First-principles data

O₀.₆₆₆₇Hf₀.₁₆₆₇Si₀.₁₆₆₇ glass, phosphorus replacing silicon (PSi), mean over sites by HSE06 hybrid DFT (remark: this method missed its lab check; a learned potential made the glass) => vertical level above valence band (charge 0 to +1) 1.17 eV, vertical level below conduction band (charge 0 to +1) 4.76 eV, vertical level above valence band (charge 0 to -1) 5.47 eV, vertical level below conduction band (charge 0 to -1) 0.47 eV, vertical level above valence band (charge -1 to 0) 1.00 eV, vertical level below conduction band (charge -1 to 0) 4.93 eV
Ag₈Au₄Ge in Pm by r2SCAN meta-GGA => volume 18 Å³/atom
Ba₈Bi₄O₁₇ in P1 by r2SCAN meta-GGA (remark: signs depend on the cell's orientation) => piezoelectric strain coefficient (d11) -1.9 pC/N, piezoelectric strain coefficient (d12) 2.8 pC/N, piezoelectric strain coefficient (d13) -0.4 pC/N, piezoelectric strain coefficient (d14) -1.4 pC/N, piezoelectric strain coefficient (d15) -0.8 pC/N, piezoelectric strain coefficient (d16) 0.7 pC/N
KNb₃O₈ in Cmcm, nickel replacing niobium (NiNb), site 8f at 0 0.37 0.06 by r2SCAN with HSE06 band edges (remark: further charges may be stable) => transition level above valence band (0/-1) 2.01 eV, transition level below conduction band (0/-1) 2.11 eV, transition level above valence band (-1/-2) 2.63 eV, transition level below conduction band (-1/-2) 1.49 eV